Calculated properties

Pd5InSe2 in I4/mmm | r2SCAN+rVV10 | unit cell volume 289.8 Å³ | number of formula units Z 2
Cu3POSe3 in Cm | SevenNet-0 (machine-learned potential) | unit cell volume 299.6 Å³ | number of formula units Z 2
trigonal MoBe35O36 in No. 156 | r2SCAN0 | unit cell volume (72 atoms) 499.0 Å³
orthorhombic MnCdTe2 in No. 25 | HSE06 (remark: not the ground state) | conventional cell volume 408.8 Å³ | number of atoms in the cell 12
cubic VSi2 (vanadium disilicide) in No. 225 | r2SCAN | conventional cell volume (12 atoms) 185.7 Å³
beta-quartz germanium dioxide | rigid-ion Morse (force field) | volume of the unit cell (9 atoms) 153.8 Å³
orthorhombic Ag7Pt3 in No. 38 | EAM (force field) | unit cell volume 318.7 Å³ | number of atoms in the cell 20 | volume per atom 15.93 Å³
tetragonal RhMg2 in No. 140 | TPSS | unit-cell volume 222.3 Å³ | number of formula units Z 4
rhombohedral AmKS2 in No. 166 | r2SCAN+rVV10 | unit cell volume (hexagonal axes, Z = 3) 319.9 Å³
tetragonal Ga7AgLa2 in No. 99 | r2SCAN | volume of the conventional unit cell 205.4 Å³ | number of atoms in the cell 10 | volume per atom 20.54 Å³
tetragonal Ge3ZrO8 in No. 111 | PBEsol | volume of the conventional unit cell (Z = 1) 120.5 Å³
Rh2MnSb in I4/mmm | r2SCAN+rVV10 | unit-cell volume (Z = 2) 121.0 Å³ | volume per atom 15.13 Å³